Task: estimate the r2SCAN+rVV10 result for C$_{12}$H$_{10}$Dy$_{2}$O$_{16}$ (P$\bar{1}$).
Answer: electron band mass 6.50 mₑ

Q: What does HSE06+SOC give for hole carriers in ruthenium diboride (Pmmn)?
A: The Seebeck coefficient (1e+18 cm⁻³ doping, 600 K) is 2 uV/K, the Seebeck coefficient (1e+19 cm⁻³ doping, 600 K) is 2 uV/K, the Seebeck coefficient (1e+20 cm⁻³ doping, 600 K) is 2 uV/K and the Seebeck coefficient (1e+21 cm⁻³ doping, 600 K) is 2 uV/K.

Task: estimate the HSE06 result for In$_{7}$AlAs$_{8}$(110) (F$\bar{4}$3m) (top layer In$_{3}$AlAs$_{4}$, then As, from the bulk band edges).
Answer: surface electron affinity 4.60 eV

Q: What does r2SCAN give for SrMg$_{4}$Ni (Pmma) (remark: metallic, and in good metals electrons carry most of the heat)?
A: The K/μ is 1.82, the compressional wave velocity is 4.75 km/s, the shear-wave speed c$_{s}$ is 2.67 km/s, the mean sound velocity v$_{m}$ is 2.97 km/s, the Debye temperature is 307 K and the theoretical minimum κ$_{L}$ is 0.67 W/m·K.